Calculations on Zr$_{2}$Co$_{3}$Cu$_{4}$ in Fmmm with r2SCAN yield an E$_{hull}$ of 0.0 meV per atom, an E$_{coh}$ per atom of 4.79 eV/atom, a density of states at the Fermi energy of 0.56 per eV per atom, a bare linear specific-heat coefficient γ$_{b}$ of 11.97 mJ/(mol K²) and a D$_{calc}$ of 8.42 g/cm^3.

Calculations on NbBe12 in I4/mmm with r2SCAN yield an E$_{hull}$ of 0.0 meV per atom, an E$_{coh}$ per atom of 4.16 eV/atom, a density of states at the Fermi energy of 0.19 per eV per atom, a bare linear specific-heat coefficient γ$_{b}$ of 5.7 mJ/(mol K²) and a D$_{calc}$ of 2.97 g/cm^3. When NbBe12 (I4/mmm) is measured, the density is 3 g/cm³.